{"compound": "copper(II) aluminate", "space_group": "P-42m, #111", "method": "DFT (PBEsol)", "formation energy [eV atom⁻¹]": -2.15, "measured": "CuAl2O4 (Fd-3m): formation enthalpy -1823 kJ/mol (298 K)"}
{"compound": "Ag5VS4Cl2", "space_group": "Amm2, #38", "method": "DFT (r2SCAN)", "G-modulus [GPa]": 8.1, "modulus of elasticity [GPa]": 23.1, "Poisson's ratio": 0.43, "mass per unit volume [g/cm3]": 5.04, "bulk modulus of elasticity [GPa]": 51.8, "A_U": 2.0}